{"formula": "orthorhombic Al6As6GaN", "sg": "Imm2", "xc": "PET-OMAD-S+D3(BJ) (machine-learned potential)", "unit cell volume [Å³]": 556.4, "number of formula units Z": 2, "volume per atom [Å³]": 19.87}
{"formula": "monoclinic CaHfNa2Te4", "sg": "P2/m", "xc": "HSE06", "unit cell volume (Z = 1) [Å³]": 245.2}
{"formula": "orthorhombic Cu5Mo", "sg": "Cmmm", "xc": "r2SCAN", "unit cell volume [Å³]": 147.8, "number of formula units Z": 2}
{"formula": "Cs3KBr4", "sg": "Pm-3m", "xc": "PET-OMAD-S (machine-learned potential)", "unit cell volume [Å³]": 353.9, "number of atoms in the cell": 8}
{"formula": "orthorhombic NbNi2Ru2W", "sg": "Imm2", "xc": "HSE06", "unit cell volume (Z = 2) [Å³]": 162.7, "volume per atom [Å³]": 13.56}
{"formula": "HfN", "sg": "P63/mmc", "xc": "PBEsol", "unit cell volume (4 atoms) [Å³]": 45.84, "volume per atom [Å³]": 11.46}
{"formula": "rhombohedral B2Ir7Lu3", "sg": "R-3m", "xc": "r2SCAN", "unit cell volume (hexagonal axes, Z = 3) [Å³]": 551.2}
{"formula": "orthorhombic As2CdRbY", "sg": "Cmc21", "xc": "PBEsol", "unit cell volume (Z = 4) [Å³]": 531.8}
{"formula": "Cu3AsS3Se", "sg": "Aem2", "xc": "r2SCAN", "unit cell volume [Å³]": 604.3, "number of atoms in the cell": 32}
{"formula": "tetragonal Al3BaLiN4", "sg": "I4/m", "xc": "r2SCAN", "unit cell volume [Å³]": 869.8, "number of formula units Z": 8}
{"formula": "Pb3Sn2ZnS6", "sg": "C2/m", "xc": "PBEsol0", "unit cell volume [Å³]": 566.4, "number of formula units Z": 2}
{"formula": "monoclinic CGeTe4", "sg": "Cc", "xc": "MACE-MPA-0 (machine-learned potential)", "unit cell volume (Z = 4) [Å³]": 796.1}
{"formula": "V3Ir5", "sg": "Amm2", "xc": "r2SCAN", "unit cell volume [Å³]": 220.3, "number of atoms in the cell": 16, "volume per atom [Å³]": 13.77}
{"formula": "Ba2Hf7O16", "sg": "R-3", "xc": "r2SCAN", "unit cell volume (hexagonal axes) [Å³]": 969.8, "number of atoms in the cell": 75}
{"formula": "tetragonal CdGe2MgO4", "sg": "P4mm", "xc": "rev-vdW-DF2", "unit cell volume [Å³]": 119.8, "number of formula units Z": 1}
{"formula": "hexagonal Ag4Ir3Pt", "sg": "P-6m2", "xc": "PET-OMat-S (machine-learned potential)", "unit cell volume [Å³]": 128.3, "number of formula units Z": 1}
{"formula": "tetragonal Hf4N4Nb", "sg": "I4/m", "xc": "r2SCAN", "unit cell volume [Å³]": 226.2, "number of atoms in the cell": 18, "volume per atom [Å³]": 12.56}
{"formula": "tetragonal BaBiHMg", "sg": "P4/nmm", "xc": "PET-OMAD-S (machine-learned potential)", "unit cell volume [Å³]": 202.8, "number of atoms in the cell": 8}
{"formula": "cubic Hf3In", "sg": "Pm-3n", "xc": "LAK", "unit cell volume (8 atoms) [Å³]": 181.8, "volume per atom [Å³]": 22.73}
{"formula": "triclinic C5H6N2O5", "sg": "P-1", "xc": "rVV10", "unit cell volume [Å³]": 328.1, "number of formula units Z": 2}
{"formula": "orthorhombic GeSi2Sn", "sg": "Pmm2", "xc": "LDA", "unit cell volume [Å³]": 94.64, "number of formula units Z": 1, "volume per atom [Å³]": 23.66}
{"formula": "cubic Ag5La", "sg": "F-43m", "xc": "HSE06", "unit cell volume (Z = 4) [Å³]": 501.4}
{"formula": "monoclinic B2MoO6", "sg": "P2", "xc": "r2SCAN", "unit cell volume [Å³]": 223.6, "number of formula units Z": 2}
{"formula": "rhombohedral As3Ga7N2P2", "sg": "R3m", "xc": "PBEsol", "unit cell volume (hexagonal axes) [Å³]": 780.0, "number of atoms in the cell": 42, "volume per atom [Å³]": 18.57}